Within HSEsol, cubic Ni2LiSb (No. 225) is found to have a volume of the conventional unit cell (16 atoms) of 201.0 Å³ and a volume per atom of 12.56 Å³.
Sc5Co (Cmcm) was studied in r2SCAN, where its volume of the conventional unit cell equals 533.0 Å³ and its number of atoms in the cell equals 24.
rhombohedral InTlHg4Sr2 (No. 166) was studied in PBEsol, where its volume of the conventional unit cell (hexagonal axes) equals 627.2 Å³ and its number of atoms in the cell equals 24.
graphite (C) (P63/mmc) was studied in vdW-DF3-opt2, where its volume of the conventional unit cell (4 atoms) equals 34.68 Å³.
trigonal PGaSO6 (No. 149) was studied in PBEsol, where its volume of the conventional unit cell (Z = 1) equals 85.44 Å³.
Within r2SCAN, RbReO3S (P21/c) is found to have a volume of the conventional unit cell (Z = 4) of 525.6 Å³.
cubic Pb4NaB3N6 (No. 229) was studied in HISS, where its volume of the conventional unit cell equals 428.9 Å³, its number of formula units Z equals 2 and its volume per atom equals 15.32 Å³.
Within r2SCAN, monoclinic Sc2MgSe4 (No. 14) is found to have a volume of the conventional unit cell (Z = 4) of 651.3 Å³.
NaCl-type LiBr was studied in PBEsol, where its volume of the conventional unit cell equals 158.3 Å³ and its number of atoms in the cell equals 8.
Within PBE, tetragonal TiHfPb2O6 (No. 123) is found to have a volume of the conventional unit cell of 135.1 Å³ and a number of formula units Z of 1.
Ba3Al2Si2 (Immm) was studied in r2SCAN, where its volume of the conventional unit cell (Z = 2) equals 441.7 Å³.
Within MACE-MPA-0 (machine-learned potential), monoclinic NbTaN (No. 8) is found to have a volume of the conventional unit cell of 246.4 Å³, a number of formula units Z of 6 and a volume per atom of 13.69 Å³.
Within PBE, tetragonal GaAlAs2 (No. 123) is found to have a volume of the conventional unit cell of 76.83 Å³, a number of formula units Z of 1 and a volume per atom of 19.21 Å³.
Within r2SCAN+U, melilite-type MgBa2Ge2O7 is found to have a volume of the conventional unit cell (Z = 2) of 391.2 Å³ and a volume per atom of 16.30 Å³.
monoclinic SnAg3F7 (No. 8) was studied in PBEsol+D3, where its volume of the conventional unit cell equals 304.7 Å³, its number of atoms in the cell equals 22 and its volume per atom equals 13.85 Å³.
Within r2SCAN+D3(BJ)-ATM, triclinic Ga3Al3P5As (No. 1) is found to have a volume of the conventional unit cell of 247.0 Å³ and a number of atoms in the cell of 12.
orthorhombic Ge3C2 (No. 44) was studied in r2SCAN, where its volume of the conventional unit cell equals 273.5 Å³ and its number of atoms in the cell equals 20.
HfSiC2 (P3m1) was studied in PET-OMAD-S+D3(BJ) (machine-learned potential), where its volume of the conventional unit cell equals 51.13 Å³, its number of formula units Z equals 1 and its volume per atom equals 12.78 Å³.
Within PBEsol, Zn3PSb (Pmm2) is found to have a volume of the conventional unit cell of 102.8 Å³ and a number of atoms in the cell of 5.
Within PET-OMat-S (machine-learned potential), CaAu2Al (Pnma) is found to have a volume of the conventional unit cell (Z = 4) of 333.1 Å³.
Within PBEsol, cubic InPd3 (No. 221) is found to have a volume of the conventional unit cell (Z = 1) of 62.60 Å³ and a volume per atom of 15.65 Å³.
fluorite-type HgF2 was studied in r2SCAN, where its volume of the conventional unit cell equals 172.1 Å³, its number of formula units Z equals 4 and its volume per atom equals 14.34 Å³.
B20 CoSi (No. 198) was studied in GFN1-xTB (tight binding), where its volume of the conventional unit cell (8 atoms) equals 91.95 Å³.
Within LDA, simple cubic Si is found to have a volume of the conventional unit cell (1 atom) of 15.83 Å³ and a volume per atom of 15.83 Å³.